Simulation summary

triclinic La₁₁V₄O₂₆ (P-1) was studied in r2SCAN+U, where its La 5d partial density of states at the Fermi level per eV per La atom equals 0.025, its La 4f partial density of states at the Fermi level per eV per La atom equals 0.012, its V 3d partial density of states at the Fermi level per eV per V atom equals 1.53 and its O 2p partial density of states at the Fermi level per eV per O atom equals 0.090.